DFT results

Calculations on CuHf₂Pt₂Zn in Ibam, No. 72 with DFT-r2SCAN yield a Hf 5d projected DOS at the Fermi level (states/eV per Hf atom) of 0.63, a Pt 5d projected DOS at the Fermi level (states/eV per Pt atom) of 0.13, a Cu 3d projected DOS at the Fermi level (states/eV per Cu atom) of 0.094 and a Zn 3d projected DOS at the Fermi level (states/eV per Zn atom) of 0.009.
Calculations on TiMoC2 in R-3m with DFT-r2SCAN yield a Ti 3d projected DOS at the Fermi level (states/eV per Ti atom) of 0.32, a Mo 4d projected DOS at the Fermi level (states/eV per Mo atom) of 0.59 and a C 2p projected DOS at the Fermi level (states/eV per C atom) of 0.15.
With DFT-r2SCAN, we obtain for Au₄CuSi in P4/mmm, No. 123 a Cu 3d projected DOS at the Fermi level (states/eV per Cu atom) of 0.13, an Au 5d projected DOS at the Fermi level (states/eV per Au atom) of 0.13 and a Si 3p projected DOS at the Fermi level (states/eV per Si atom) of 0.55.
With DFT-r2SCAN, we obtain for Pd₆SeSn₂ in P-62m, No. 189 a Pd 4d projected DOS at the Fermi level (states/eV per Pd atom) of 0.19, a Sn 5s projected DOS at the Fermi level (states/eV per Sn atom) of 0.052, a Sn 5p projected DOS at the Fermi level (states/eV per Sn atom) of 0.29 and a Se 4p projected DOS at the Fermi level (states/eV per Se atom) of 0.35.
With DFT-r2SCAN, we obtain for Ag₂Mg₈Rh in Immm, No. 71 a Rh 4d projected DOS at the Fermi level (states/eV per Rh atom) of 0.40 and an Ag 4d projected DOS at the Fermi level (states/eV per Ag atom) of 0.020.
Calculations on PtSc₂ in Pnma, No. 62 with DFT-r2SCAN yield a Sc 3d projected DOS at the Fermi level (states/eV per Sc atom) of 1.03 and a Pt 5d projected DOS at the Fermi level (states/eV per Pt atom) of 0.11.
With DFT-r2SCAN, we obtain for SrAgGaAl2 in Imm2 a Sr 4d projected DOS at the Fermi level (states/eV per Sr atom) of 0.36, an Ag 4d projected DOS at the Fermi level (states/eV per Ag atom) of 0.068, a Ga 4s projected DOS at the Fermi level (states/eV per Ga atom) of 0.026, a Ga 4p projected DOS at the Fermi level (states/eV per Ga atom) of 0.43 and an Al 3p projected DOS at the Fermi level (states/eV per Al atom) of 0.32.
With DFT-r2SCAN, we obtain for N₄Sc₃Zr₂ in C2/m, No. 12 a Sc 3d projected DOS at the Fermi level (states/eV per Sc atom) of 0.30, a Zr 4d projected DOS at the Fermi level (states/eV per Zr atom) of 0.66 and a N 2p projected DOS at the Fermi level (states/eV per N atom) of 0.057.
With DFT-r2SCAN, we obtain for AuPd₈Y₃ in R3m, No. 160 an Y 4d projected DOS at the Fermi level (states/eV per Y atom) of 0.38, a Pd 4d projected DOS at the Fermi level (states/eV per Pd atom) of 0.42 and an Au 5d projected DOS at the Fermi level (states/eV per Au atom) of 0.035.
Calculations on BCo₄Er in P6/mmm, No. 191 with DFT-r2SCAN yield an Er 5d projected DOS at the Fermi level (states/eV per Er atom) of 0.28, a Co 3d projected DOS at the Fermi level (states/eV per Co atom) of 0.64 and a B 2p projected DOS at the Fermi level (states/eV per B atom) of 0.23.
With DFT-r2SCAN, we obtain for Au₂CuHf₃Zn₃ in P-62m, No. 189 a Hf 5d projected DOS at the Fermi level (states/eV per Hf atom) of 0.52, a Cu 3d projected DOS at the Fermi level (states/eV per Cu atom) of 0.045, an Au 5d projected DOS at the Fermi level (states/eV per Au atom) of 0.068 and a Zn 3d projected DOS at the Fermi level (states/eV per Zn atom) of 0.007.
Calculations on Al₃Cu₂Zr₂ in Cmcm, No. 63 with DFT-r2SCAN yield a Zr 4d projected DOS at the Fermi level (states/eV per Zr atom) of 0.54, a Cu 3d projected DOS at the Fermi level (states/eV per Cu atom) of 0.092 and an Al 3p projected DOS at the Fermi level (states/eV per Al atom) of 0.19.